Computed values

| formula | symmetry | functional | result |
|---|---|---|---|
| TlPbUBr₆ (thallium lead uranium bromide) | P3̄1c, trigonal | r²SCAN+U | Tl 6s electron count per atom (filled states) 2.0; VBM-referenced center of mass of the occupied Tl 6s partial DOS -5.16 eV; Tl 6p electron count per atom (filled states) 0.7; Pb 6s electron count per atom (filled states) 2.0; VBM-referenced center of mass of the occupied Pb 6s partial DOS -8.09 eV; Pb 6p electron count per atom (filled states) 1.3 |
| La₃Ru₂Au intermetallic | P4/mmm, tetragonal | r²SCAN | Au 5d electron count per atom (filled states) 9.6; occupied Au 5d band center relative to the Fermi level -4.87 eV |
| Ba₃(BO₃)(PO₄) | P6₃mc, hexagonal | r²SCAN | Ba 5p electron count per atom (filled states) 5.9; VBM-referenced center of mass of the occupied Ba 5p partial DOS -11.06 eV; B 2p electron count per atom (filled states) 1.0; VBM-referenced center of mass of the occupied B 2p partial DOS -3.67 eV; P 3p electron count per atom (filled states) 1.1; VBM-referenced center of mass of the occupied P 3p partial DOS -5.21 eV |
| CaPtSb (calcium platinum antimonide) | Pnma, orthorhombic | r²SCAN | Pt 5d electron count per atom (filled states) 9.2; occupied Pt 5d band center relative to the Fermi level -3.37 eV; Sb 5s electron count per atom (filled states) 1.7; occupied Sb 5s band center relative to the Fermi level -10.03 eV; Sb 5p electron count per atom (filled states) 4.0; occupied Sb 5p band center relative to the Fermi level -3.50 eV |